Simulation summary

Au2Ga6Pd [Immm]
functional: r²SCAN
E above hull: 0.0 meV atom⁻¹
cohesive energy E_c: 3.41 eV/atom
density of states at the Fermi energy: 0.36 per eV per atom
unrenormalised electronic heat capacity coefficient: 7.56 mJ/(mol K²)
ρ: 9.23 g/cm3
formation energy E_f calculated with spin–orbit coupling (SOC): -0.323 eV/atom

O3SrV [I4/mcm]
functional: r2SCAN+U
constant-volume heat capacity (Cv, 50 K): 15.0 J/(mol K)
constant-volume heat capacity (Cv, 100 K): 43.5 J/(mol K)
constant-volume heat capacity (Cv, 200 K): 81.5 J/(mol K)
constant-volume heat capacity (Cv, 298 K): 100.0 J/(mol K)
constant-volume heat capacity (Cv, 600 K): 117.5 J/(mol K)
constant-volume heat capacity (Cv, 1000 K): 122.0 J/(mol K)

Ga2MnSe4 [I-42m]
functional: r²SCAN
constant-volume heat capacity (Cv, 50 K): 58.8 J/(mol K)
constant-volume heat capacity (Cv, 100 K): 114.1 J/(mol K)
constant-volume heat capacity (Cv, 200 K): 154.7 J/(mol K)
constant-volume heat capacity (Cv, 298 K): 165.2 J/(mol K)
constant-volume heat capacity (Cv, 600 K): 172.2 J/(mol K)
constant-volume heat capacity (Cv, 1000 K): 173.6 J/(mol K)

CeClO [P4/nmm]
functional: r2SCAN+U
constant-volume heat capacity (Cv, 50 K): 17.1 J/(mol K)
constant-volume heat capacity (Cv, 100 K): 39.3 J/(mol K)
constant-volume heat capacity (Cv, 200 K): 59.1 J/(mol K)
constant-volume heat capacity (Cv, 298 K): 66.6 J/(mol K)
constant-volume heat capacity (Cv, 600 K): 72.6 J/(mol K)
constant-volume heat capacity (Cv, 1000 K): 74.1 J/(mol K)